Computed values

crystal; space group; functional; remark; result
yttrium(III) oxide; R-3c; PBEsol; -; magnetic moment 0.00 μB per formula unit
YMnPdGe2; I-4m2; GAM; another spin order may be lower; net moment 4.22 μB/formula unit
TiVSn; I4mm; r²SCAN; -; magnetic moment 1.00 μB/formula unit
Cd2Mn3O8; C2/m; PBEsol; -; magnetic moment per formula unit 3.00 μB
YB2C2; I4/mcm; r²SCAN; -; total spin moment per formula unit 0.00 μB
Hf3FeRh2; P4/mmm; r²SCAN; -; net moment per formula unit 1.13 μB
Co2CuAl; P4/mmm; r²SCAN; "doubtful: it relaxed to a cell whose proportions differ from the given one's by over 8%; another spin order may be lower"; total spin moment per formula unit 3.03 μB
Co2Pt2NiAl; C2/m; r²SCAN; another spin order may be lower; total magnetic moment 4.67 μB/formula unit
VWO5; Pmn2_1; WC; -; net moment 0.94 μB/formula unit
PtTe5; P2_1/m; r2SCAN+rVV10; -; net magnetic moment 0.00 μB/formula unit
Sc7IrMo8O32; P2; r2SCAN+U; -; magnetic moment 0.00 μB per formula unit
TlFe2VS4; Cm; r2SCAN+rVV10; -; net moment 0.00 μB/formula unit
Cr2VMoO8; Cm; r2SCANh; -; total magnetic moment per formula unit 7.00 μB
HfRuOsSi; F-43m; r²SCAN; -; magnetic moment 0.00 μB per formula unit
La3CuS5; P6_3/mcm; rev-vdW-DF2; -; total magnetic moment 0.00 μB per formula unit
Li5V3O8; P212121; r2SCAN+U; -; total spin moment 0.00 μB/formula unit